DFT results

Q: What does SevenNet-l3i5 (machine-learned potential) give for cubic BaHf₂O₆Sr (Fm3̄m)?
A: The unit cell volume is 581.1 Å³ and the number of atoms in the cell is 40.

Task: estimate the DFT-r2SCAN result for monoclinic CrIr₂MoO₁₀ (Pc).
Answer: unit cell volume 298.2 Å³ and number of atoms in the cell 28

Task: estimate the DFT (LDA) result for rhombohedral In₂Se₂SnTe₂ (R3m).
Answer: unit cell volume (hexagonal axes) 567.6 Å³ and number of atoms in the cell 21

Q: What does PET-OMAD-S (machine-learned potential) give for orthorhombic Ge₂La₄SSe (Cmmm)?
A: The volume of the unit cell is 447.2 Å³, the number of formula units Z is 2 and the volume per atom is 27.95 Å³.

Task: estimate the DFT-HSE06 result for monoclinic CaCo₃Cu₃La₃Li₂ (C2).
Answer: unit cell volume 502.3 Å³, number of formula units Z 2 and volume per atom 20.93 Å³

Q: What does r2SCAN+D4 give for monoclinic C₄Cl₃N₅S₃ (P2₁/m)?
A: The unit cell volume is 511.5 Å³ and the number of atoms in the cell is 30.

Q: What does DFT-r2SCAN give for tetragonal Ge₃Nb₄Sc (I4/mcm)?
A: The volume of the conventional unit cell is 541.8 Å³, the number of atoms in the cell is 32 and the volume per atom is 16.93 Å³.

Task: estimate the DFT-PBEsol result for LaNiC2 (Amm2).
Answer: volume of the unit cell (8 atoms) 107.9 Å³